First-principles data

Al$_{2}$Co$_{3}$Ge$_{2}$ (R$\bar{3}$m)
functional: DFT (r2SCAN)
formation enthalpy: -0.26 eV atom⁻¹

Cs2MoOCl5 (Cmcm)
functional: r2SCAN+U+rVV10
formation enthalpy: -1.82 eV atom⁻¹

Ag$_{2}$MgBa (R$\bar{3}$m)
functional: DFT (r2SCAN)
modulus of rigidity: 15.9 GPa
tensile modulus: 41.3 GPa
Poisson's ratio (μ): 0.30
mass per unit volume: 5.47 g/cm3
B: 33.9 GPa
universal anisotropy index A^U: 0.37

IrCu$_{3}$Cs$_{2}$F$_{12}$ (R$\bar{3}$m)
functional: r2SCAN shifted to the HSE06 gap
refractive index n (λ → ∞): 1.64
high-frequency dielectric constant: 2.68
n(589 nm): 1.76
Δn(λ → ∞): 0.060
refractive-index anisotropy at 589 nm: 0.195
photon energy at which the direct absorption coefficient reaches 1 μm⁻¹: 2.20 eV

tetragonal AlGaAs$_{2}$ (100) [zincblende (110)] on a cubic strontium zirconate (110) substrate
functional: r2SCAN+rVV10 with HSE06 band edges
ΔE$_{v}$ (film relative to the substrate): 3.48 eV
ΔE$_{c}$ (film relative to the substrate): 0.380 eV

HfCs$_{2}$Te$_{3}$ (Cmcm)
functional: DFT (r2SCAN)
volume: 45.6 Å³/atom

MgCo2Si4O10F2 (C2/m)
functional: r2SCAN+U+rVV10
mass per unit volume: 3.37 g/cm3
decomposition energy ΔE$_{d}$ (compound minus competing phases): 7 meV/atom

Cu₂ZnGeS₃.₅₈₃Se₀.₄₁₇ (#121), substitutionally disordered alloy
functional: hybrid DFT (HSE06)
bandgap to the lowest conduction state at the zone-edge wave vector (0.5, 0.5, 0): 1.74 eV

Al$_{2}$Ga$_{2}$BAs$_{5}$ (R3m), under biaxial strain of +1.5% in the (10$\bar{1}$0) plane
functional: PET-OMat-S+D3(BJ) (machine-learned potential)
lowest ω$_{opt}$(Γ) (< 0 if imaginary): 43.29 1/cm

Sb$_{2}$SeS$_{2}$ (Pnma)
functional: r2SCAN+rVV10
effective mass of holes in the b direction: 0.083 m0
hole effective mass along [100]: 0.39 m0
hole effective mass along the c axis: 0.53 m0

PmSCl (P21/c)
functional: r2SCAN+rVV10
electron occupation of the 5d subshell per promethium atom: 1.7
electron occupation of the 3p subshell per sulfur atom: 4.7
occupied S 3p band centre relative to the VBM: -1.46 eV
electron occupation of the 3p subshell per chlorine atom: 5.4
occupied Cl 3p band centre relative to the VBM: -3.04 eV

FrRb2Ag3As2 (R-3m)
functional: PET-MAD-S 1.6 (machine-learned potential)
lowest ω$_{opt}$(Γ) (< 0 if imaginary): 39.50 1/cm